First-principles data

Sb2Se in P-3m1 by r²SCAN+D4 -> atomic volume 29 Å³/atom